DFT results

Calculations on L12 Rh$_{3}$Hf with DFT-PBEsol yield a formation energy of -0.73 eV per atom. With DFT-r2SCAN, we obtain for Cr2CoB2 (P4/mbm) a formation energy of -0.31 eV per atom. With DFT-r2SCAN, we obtain for Mg2Ag3Ga2 (Immm) a formation energy of -0.09 eV per atom. Calculations on tetragonal Sr$_{2}$Pt$_{4}$ZnAl$_{3}$ intermetallic (P$\bar{4}$m2) with DFT-r2SCAN yield a formation energy of -1.00 eV per atom. With PET-OMat-S (machine-learned potential), we obtain for tetragonal Mn$_{8}$Al intermetallic (I4/mmm) a formation energy of -0.06 eV per atom. Calculations on LiAgMgCl4 (Imma) with DFT-r2SCAN yield a formation energy of -1.69 eV per atom. With DFT-r2SCAN, we obtain for cubic V$_{6}$NiIr intermetallic (Pm$\bar{3}$) a formation energy of -0.35 eV per atom. With DFT-r2SCAN, we obtain for triclinic zirconium tin oxide Zr$_{3}$SnO$_{8}$ (P$\bar{1}$) a formation energy of -3.23 eV per atom. Calculations on RhNb2O7 (P1) with r2SCAN+rVV10 yield a formation energy of -2.22 eV per atom. With PET-OMAD-S (machine-learned potential), we obtain for rhombohedral cadmium silver arsenide CdAg$_{4}$As$_{2}$ (R$\bar{3}$m) a formation energy of 0.10 eV per atom. With DFT-r2SCAN, we obtain for a disordered solid solution of Al$_{0.108}$Ga$_{0.892}$P (F$\bar{4}$3m) a formation energy of -0.55 eV per atom. With r2SCAN+U, we obtain for Ca2VO4 (Pbca) a formation energy of -3.03 eV per atom. With DFT-HSE06, we obtain for hexagonal iron aluminum germanide Fe$_{3}$Al$_{2}$Ge (P6$_{3}$/mmc) (remark: doubtful: it includes the strain energy of another functional's geometry) a formation energy of -0.06 eV per atom. With r2SCAN+rVV10, we obtain for fluorite-type LaH2 (Fm-3m) a formation energy of -0.75 eV per atom. When LaH2 (Fm-3m) is measured, the formation enthalpy is -208 kJ/mol (298 K). Calculations on rhombohedral niobium rhodium carbide Nb$_{2}$RhC (R$\bar{3}$m) with DFT-PBEsol yield a formation energy of -0.47 eV per atom. With DFT-r2SCAN, we obtain for orthorhombic strontium nickel germanide Sr$_{2}$NiGe$_{3}$ (Pmm2) a formation energy of -0.60 eV per atom. Calculations on orthorhombic BiO$_{4}$I (Pca2$_{1}$) with vdW-DF3-opt2 yield a formation energy of -0.91 eV per atom. With r2SCAN+D3(BJ), we obtain for BiSbS3 (Pmn21) a formation energy of -0.45 eV per atom. With DFT-HSE06, we obtain for hexagonal ZrPtNiGa intermetallic (P$\bar{6}$m2) a formation energy of -0.91 eV per atom. Calculations on trigonal Cd$_{2}$SnSTe$_{2}$ (P$\bar{3}$m1) with mBEEF (remark: doubtful: it includes the strain energy of another functional's geometry) yield a formation energy of -0.32 eV per atom. Calculations on orthorhombic ScNiRhCu intermetallic (Pmmm) with DFT-r2SCAN yield a formation energy of -0.48 eV per atom. Calculations on tetragonal yttrium rhodium silicide YRhSi$_{3}$ (I4mm) with DFT-r2SCAN yield a formation energy of -0.80 eV per atom. Calculations on monoclinic CdPbCaO$_{2}$ICl (Cm) with DFT-PBEsol yield a formation energy of -1.62 eV per atom. With DFT-r2SCAN, we obtain for orthorhombic TaVAu$_{4}$Ni$_{2}$ intermetallic (C222) a formation energy of -0.02 eV per atom.